Calculated properties

Compound	Symmetry	Case	Method	Remark	Zero phonon line (hole capture at charge -1) [eV]	Relaxation energy (hole capture at charge -1) [eV]	Mean phonon energy (hole capture at charge -1) [meV]	Classical barrier to nonradiative capture (hole capture at charge -1) [eV]	Emission peak if radiative (hole capture at charge -1) [eV]	Emission width at 300 K (hole capture at charge -1) [eV]
Ba₃Sc(CO₃)F₇	Cmcm	substitutional Cl impurity at the O site, site 8g at 0.1 0.59 0.25	r2SCAN with HSE06 band edges	further charges may be stable	3.58	2.54	63	0.11	1.04	1.03